Computed values

Calculations on tetragonal Rh$_{2}$PtIn (space group P4/mmm) with HSE06 yield a conventional cell volume of 61.19 Å³ and a number of formula units Z of 1.
Calculations on rhombohedral Sr$_{3}$W$_{2}$O$_{9}$ (space group R$\bar{3}$m) with MACE-MPA-0+D3(BJ) (machine-learned potential) yield a unit cell volume (hexagonal axes, Z = 3) of 553.3 Å³.
Calculations on Be2SiO4 (space group Cc) with HSE06 yield a volume of the unit cell of 496.7 Å³ and a number of formula units Z of 8.
Calculations on monoclinic Zr$_{4}$PTe$_{5}$ (space group C2/m) with r2SCAN+rVV10 yield a conventional cell volume (Z = 2) of 531.6 Å³ and a volume per atom of 26.58 Å³.
With r2SCAN, we obtain for trigonal AcPdPtO$_{6}$ (space group P$\bar{3}$1c) a unit cell volume (Z = 2) of 254.7 Å³ and a volume per atom of 14.15 Å³.
With rVV10, we obtain for orthorhombic DySBr (space group Pmmn) a unit cell volume of 175.5 Å³, a number of formula units Z of 2 and a volume per atom of 29.25 Å³.
With r2SCAN+rVV10, we obtain for BiInTe3 (space group P21/m) a unit-cell volume (10 atoms) of 390.5 Å³ and a volume per atom of 39.05 Å³.
With r2SCAN-L, we obtain for monoclinic SiPtO$_{4}$ (space group P2/m) a unit-cell volume of 56.84 Å³, a number of formula units Z of 1 and a volume per atom of 9.474 Å³.
With r2SCAN+rVV10, we obtain for tetragonal InAlP$_{2}$ (space group I$\bar{4}$2d) a volume of the unit cell of 364.0 Å³ and a number of formula units Z of 4.
Calculations on cubic HfV$_{3}$C$_{4}$ (space group Pm$\bar{3}$m) with PBEsol yield a unit cell volume of 77.47 Å³, a number of formula units Z of 1 and a volume per atom of 9.683 Å³.
Calculations on hexagonal PbTe (space group P6$_{3}$mc) with r2SCAN+rVV10 yield a volume of the unit cell of 296.8 Å³ and a number of atoms in the cell of 8.
Calculations on ZnTl2 (space group I4/mcm) with PBEsol yield a unit cell volume (Z = 4) of 286.2 Å³.